Simulation summary

trigonal LiCeCu<sub>2</sub>As<sub>2</sub> (space group No. 164) by r²SCAN (remark: the magnetic order is undecided) => net moment 0.99 μB/formula unit
orthorhombic LiSi<sub>3</sub>N<sub>4</sub> (space group No. 36) by r²SCAN => net magnetic moment 0.00 μB/formula unit
La6Co2N (space group C2/m) by r2SCAN+rVV10 => net moment 0.4 μB/formula unit
MgZrCo4 (space group F-43m) by GGA-PBEsol => net magnetic moment 3.04 μB per formula unit
rhombohedral CuFeO<sub>2</sub> (space group No. 148) by r2SCAN+U => magnetic moment per formula unit 0.00 μB
BaHBO2 (space group P21/c) by r²SCAN => magnetic moment per formula unit 0.00 μB
NaAlF4 (space group Cmcm) by r²SCAN => total spin moment 0.00 μB per formula unit
tetragonal LiV<sub>3</sub>Au<sub>2</sub>H<sub>4</sub> (space group No. 123) by r²SCAN => M<sub>tot</sub> per f.u. 0.00 μ_B
tetragonal PtRhCo<sub>4</sub>Ni<sub>2</sub>Al<sub>8</sub> (space group No. 139) by LDA (remark: another spin order may be lower) => net magnetic moment 1.52 μB per formula unit
half-Heusler TbNiSb (space group No. 216) by GGA-PBE (remark: other calculations of this phase find no net moment) => magnetic moment per formula unit 6.00 μB
C14 CaAl2 (space group P63/mmc) by r²SCAN => magnetic moment 0.00 μB/formula unit
cubic Co<sub>15</sub>AuGa<sub>16</sub> (space group No. 225) by r²SCAN => magnetic moment per formula unit 0.18 μB
rhombohedral NiPd (space group No. 166) by AM05 => magnetic moment per formula unit 1.04 μB
tetragonal TiCo<sub>4</sub>Ni<sub>4</sub> (space group No. 139) by r²SCAN (remark: doubtful; another spin order may be lower) => magnetic moment 7.71 μB/formula unit
URb2F6 (space group P-62m) by BEEF-vdW (remark: another spin order may be lower) => total spin moment 2.00 μB/formula unit
rhombohedral TiMoC<sub>2</sub> (space group No. 160) by r²SCAN => net moment per formula unit 0.00 μB